[revTPSS] FeNi3B2 (Fmm2): mass density = 8.21 g/cm³, density of states at the Fermi level = 0.44 per eV per atom
[DFT-r2SCAN] AlSiCN (P3m1): mass density = 3.24 g/cm³, decomposition energy ΔE_d (compound minus competing phases) = 38 meV atom⁻¹, cohesive energy (E_coh) = 6.09 eV per atom
[r2SCAN+U] CuNiPt2O6 (Cmmm) (remark: elastically unstable): mass density = 9.59 g/cm³
[DFT-r2SCAN] LiY2CoC2 (P42/mnm): mass density = 4.62 g/cm³, decomposition energy ΔE_d (compound minus competing phases) = 100 meV atom⁻¹, cohesive energy (E_coh) = 5.20 eV per atom, density of states at the Fermi level = 0.17 per eV per atom
[r2SCAN+rVV10] TlNdTe2 (R-3m): mass density = 6.99 g/cm³, decomposition energy ΔE_d (compound minus competing phases) = -29 meV atom⁻¹; vs observed: density 6.9 g/cm³ (α-NaFeO2 type, X-ray density)
[r2SCAN+D4] AuGeSb (P213): mass density = 9.84 g/cm³, decomposition energy ΔE_d (compound minus competing phases) = 41 meV atom⁻¹, density of states at the Fermi level = 0.28 per eV per atom
[DFT-PBEsol] Mn2Fe5Pd (P4mm): mass density = 8.943 g/cm³, mean nearest-neighbor separation = 2.436 angstrom, unit-cell parameter a = 2.796 angstrom, c lattice constant = 11.77 angstrom, mean bond length between the Pd site and its 8 nearest neighbours = 2.624 angstrom
[r2SCAN+U] Zn15CoV16O48 (P1): mass density = 5.13 g/cm³, decomposition energy ΔE_d (compound minus competing phases) = 19 meV atom⁻¹
[DFT-r2SCAN] MnRhAl2 (P4/mmm): mass density = 6.56 g/cm³, decomposition energy ΔE_d (compound minus competing phases) = 35 meV atom⁻¹, cohesive energy (E_coh) = 4.67 eV per atom, density of states at the Fermi level = 0.32 per eV per atom
[DFT-r2SCAN] PtGeTe (P213): mass density = 10.52 g/cm³, decomposition energy ΔE_d (compound minus competing phases) = 29 meV atom⁻¹, cohesive energy (E_coh) = 4.42 eV per atom
[DFT-r2SCAN] Ti3PtC2 (P63/mmc): mass density = 8.27 g/cm³, decomposition energy ΔE_d (compound minus competing phases) = 36 meV atom⁻¹, cohesive energy (E_coh) = 6.79 eV per atom, density of states at the Fermi level = 0.58 per eV per atom
[DFT-r2SCAN] Y2GeSe (R-3m): mass density = 5.45 g/cm³, decomposition energy ΔE_d (compound minus competing phases) = 17 meV atom⁻¹, cohesive energy (E_coh) = 5.29 eV per atom, density of states at the Fermi level = 0.13 per eV per atom
[r2SCAN+rVV10] amorphous hafnium scandium silicon oxynitride (Sc/(Hf+Sc+Si) = 0.22, Si/(Hf+Sc+Si) = 0.12, N/(N+O) = 0.22) (remark: a learned potential made the glass): ρ = 7.758 g/cm³, modulus of elasticity = 149.119 GPa, average cation coordination number = 5.748, average bond distance = 2.078 angstrom, formation energy per atom = -3.181 eV per atom
[DFT-r2SCAN] Au3IrOF4 (P-1): mass density = 10.63 g/cm³, decomposition energy ΔE_d (compound minus competing phases) = 40 meV atom⁻¹, cohesive energy (E_coh) = 3.56 eV per atom, density of states at the Fermi level = 0.15 per eV per atom
[DFT-r2SCAN] TiAgAuGa (P4/nmm): mass density = 10.39 g/cm³, mean nearest-neighbor separation = 2.802 angstrom, unit-cell parameter a = 4.252 angstrom, c lattice constant = 7.467 angstrom, average bond length from Au to its 12 closest atoms = 2.889 angstrom, average bond length from Ag to its 12 closest atoms = 2.889 angstrom
[DFT-r2SCAN] Zn7InCrSn3ON11 (Pmn21): mass density = 6.21 g/cm³, decomposition energy ΔE_d (compound minus competing phases) = 33 meV atom⁻¹, cohesive energy (E_coh) = 3.62 eV per atom
[r2SCAN+U] Mg9V7O16 (C2/m): mass density = 4.48 g/cm³, decomposition energy ΔE_d (compound minus competing phases) = 1 meV atom⁻¹
[DFT-r2SCAN] Li2Mn2C12O12·2H2O (P21/c): mass density = 2.20 g/cm³, decomposition energy ΔE_d (compound minus competing phases) = 154 meV atom⁻¹, cohesive energy (E_coh) = 5.50 eV per atom
[r2SCAN+rVV10] CaMg4Te5 (P63/mmc): mass density = 4.74 g/cm³, decomposition energy ΔE_d (compound minus competing phases) = 32 meV atom⁻¹, cohesive energy (E_coh) = 3.38 eV per atom
[DFT-r2SCAN] Y2CrSbO7 (Imma): mass density = 5.82 g/cm³, decomposition energy ΔE_d (compound minus competing phases) = -9 meV atom⁻¹, cohesive energy (E_coh) = 6.01 eV per atom
[r2SCAN+rVV10] amorphous Si0.68Ge0.17Al0.15O1.93 (remark: a learned potential made the glass): ρ = 2.528 g/cm³, modulus of elasticity = 65.167 GPa, average cation coordination number = 4.010, average bond distance = 1.660 angstrom, formation energy per atom = -2.744 eV per atom
[DFT-r2SCAN] Ta3NbSi2 (Fmm2): mass density = 11.91 g/cm³, decomposition energy ΔE_d (compound minus competing phases) = 14 meV atom⁻¹, cohesive energy (E_coh) = 7.22 eV per atom, density of states at the Fermi level = 0.49 per eV per atom
[DFT-r2SCAN] Sr2AuSb (Amm2): mass density = 6.365 g/cm³, mean nearest-neighbor separation = 3.213 angstrom, unit-cell parameter a = 4.760 angstrom, b-axis length = 4.488 angstrom, c lattice constant = 12.07 angstrom, smallest separation between any gold atom and another atom = 3.128 angstrom
[DFT-r2SCAN] Pd3AgGe (Amm2): mass density = 10.22 g/cm³, decomposition energy ΔE_d (compound minus competing phases) = 35 meV atom⁻¹, cohesive energy (E_coh) = 4.14 eV per atom, density of states at the Fermi level = 0.27 per eV per atom